DFT results

Crystal	Symmetry	Case	Method	Remark	Result	measured
Ti4W	P2_1/m	(001) slab, 6.9 Å slab	EAM (force field)	-	γ_surf 1.46 J m-2	-
SnCl2	C2/m	+2.4% biaxial strain in the (100) plane	r²SCAN+rVV10	-	calculated Eg 2.15 eV	unstrained SnCl2 (Pnma): band gap = 3.9 eV
InGa2AlN2As2	Pm	at 6 GPa	PET-OMat-S (machine-learned potential)	-	lowest zone-centre optic mode frequency (negative when imaginary) 51.03 cm⁻¹	-
C8H10CoN4O6S2	P-1	-	r²SCAN+rVV10	-	phonon free energy Fph(50 K) 185 meV per atom; phonon free energy Fph(100 K) 184 meV per atom; phonon free energy Fph(200 K) 178 meV per atom; phonon free energy Fph(298 K) 168 meV per atom; phonon free energy Fph(600 K) 117 meV per atom; phonon free energy Fph(1000 K) 8 meV per atom	-
V2OF5	P1	-	r²SCAN+U	-	avg. Bader charge (V) 2.24 e; avg. Bader charge (O) -0.90 e; avg. Bader charge (F) -0.72 e	-
Ba2ZnSi2O7	C2/c	on the r2SCAN+rVV10 structure	r²SCAN	-	optical permittivity ε_opt 3.01	-
tantalum germanium silicon niobium oxide glass (Ge/(Ta+Ge+Si+Nb) = 0.25, Si/(Ta+Ge+Si+Nb) = 0.14, Nb/(Ta+Ge+Si+Nb) = 0.06)	-	-	r²SCAN with HSE06's shift	a learned potential made the glass	calculated Eg (Tauc) 4.847 eV; index of refraction at 633 nm 1.919	-
CaCo2Sn7	I4/mmm	-	GGA-PBEsol	without LO-TO splitting	highest-frequency Γ mode without LO–TO splitting 204 cm⁻¹	-
GaAl5P6	P31m	-	GGA-PBEsol	-	calculated minimum direct band gap 2.076 eV	-
MgCdGe2As4	I-4	(001) slab, outermost layer half a layer of CdGe, subsurface 2 As, from the bulk band edges	r²SCAN+rVV10	-	CBM depth below vacuum 4.27 eV	-
Nd3CuGeSe7	P63	-	HSE	4f levels left out	calculated Eg 2.13 eV	-
Ag2PtF8	C2/m	-	r²SCAN	-	mean-field ordering temperature 99 K; θCW -101 K	-
SrLa2TiO6	R-3	-	SevenNet-0 (machine-learned potential)	without LO-TO splitting	highest-frequency Γ mode without LO–TO splitting 627 cm⁻¹	-
half-Heusler TiPtSn	F-43m	-	r²SCAN	-	temperature derivative of the energy gap at 300 K -0.20 meV/K; zero-point renormalization of the band gap -32 meV; ΔEg at 300 K relative to the static-lattice gap -73 meV; band gap shift ΔEg at 300 K relative to 0 K -41 meV; mean ε∞ 18.20	-
Bi2O3	P-42_1c	evaluated at temperature T = 300 K	r²SCAN	-	size of cubic forces relative to harmonic forces in per cent for classical thermal motion 16; four-phonon scattering as a percentage of all scattering of heat-carrying phonons 16; coherence contribution to lattice thermal conductivity in percent 31	-
Fe5Sn	Cmmm	-	HSE	-	electronic density of states near the Fermi level (within about 0.2 eV) 0.321 states/eV per atom; near-EF spin polarization -27.05 %; max. atomic spin moment ms 3.143 μ_B	-
Ba2C2At	C2/c	-	r²SCAN+rVV10	-	volume-specific absorption cross-section σ_abs/V of a small sphere in H₂O (400–700 nm) 12 μm²/μm³; volume-specific absorption cross-section σ_abs/V of a small sphere in H₂O (700–1350 nm) 19 μm²/μm³	-
Ca3Si2P4	P2_1/c	-	r²SCAN	-	Ca RMS displacement per axis at 298 K 0.095 angstrom; Si RMS displacement per axis at 298 K 0.079 angstrom; P RMS displacement per axis at 298 K 0.084 angstrom	-
Li2ScPuO6	R3	-	HSE	-	calculated smallest valence-to-conduction band separation at the same k-point 3.10 eV	-
Mg3Hf5	Pmm2	-	r²SCAN	-	spectral width of the hyperbolic regime 0.00 eV; average interband contribution to Im(ε) in the 800–2500 nm range 47	-
CsH2PO3	P2_1/c	-	r²SCAN	-	mass per unit volume 3.14 g/cm³; E_compound − E_competing phases 8 meV per atom; cohesive energy Ec 4.22 eV atom⁻¹	-
Sr2SeCl2	R-3m	-	r²SCAN+rVV10	-	distance to the convex hull 67 meV per atom; cohesive energy Ec 4.49 eV atom⁻¹; mass per unit volume 3.49 g/cm³	-
La6InSn2	P-62m	-	r²SCAN	-	N(EF) including spin-orbit coupling 0.74 per eV per atom	-
CaAg2Se2	P-3m1	Cd incorporated on the Ag sublattice (CdAg), on 1 of 12 sublattice sites	LDA	doubtful: it includes the strain energy of another functional's geometry	energy of substitution 0.54 eV	-